DFT results

1. Eu2O3 (C2/m): r2SCAN meta-GGA Eu root mean square displacement (1D RMSD) at 298 K 0.077 Å, O root mean square displacement (1D RMSD) at 298 K 0.100 Å